First-principles data

tetragonal NiAg2 [I4/mmm] by AM05 -> lowest optical phonon at the zone centre (negative if imaginary) 112.5 cm⁻¹
trigonal In6As5N [P31m] by r2SCAN meta-GGA -> lowest optical phonon at the zone centre (negative if imaginary) 46.23 cm⁻¹
tetragonal BaNi2Sn2O7 [I4/mmm] by DFT (PBEsol) (remark: not the ground state) -> lowest optical phonon at the zone centre (negative if imaginary) 98.08 cm⁻¹
monoclinic ordered ZnSe0.2Te0.8 [Cm] by PET-MAD-S 1.6 (machine-learned potential) -> lowest optical phonon at the zone centre (negative if imaginary) 53.38 cm⁻¹
tetragonal CsHI2 [I4/mcm] by HSE06 hybrid DFT -> lowest optical phonon at the zone centre (negative if imaginary) 20.49 cm⁻¹
monoclinic MgAg2Al2 [C2/m] by PET-OMat-S (machine-learned potential) -> lowest optical phonon at the zone centre (negative if imaginary) 64.20 cm⁻¹
K2PbSnSb2 [P3m1] by PET-OMat-S (machine-learned potential) -> lowest optical phonon at the zone centre (negative if imaginary) 27.41 cm⁻¹
Sr3CaO4 [Pm-3m], -1% uniaxial strain along [001] by r2SCAN meta-GGA -> lowest optical phonon at the zone centre (negative if imaginary) 90.54 cm⁻¹